DFT results

[mBEEF] CoNi3Mn4 (No. 229): total magnetic moment = 19.05 μB/formula unit
[r2SCAN+rVV10] PaPdBi (No. 216): total magnetic moment = 0.00 μB/formula unit
[r²SCAN] Ce3BC3 (No. 123): total magnetic moment = 0.00 μB/formula unit
[r²SCAN] Y2Pt3Zn (No. 26): total magnetic moment = 0.00 μB/formula unit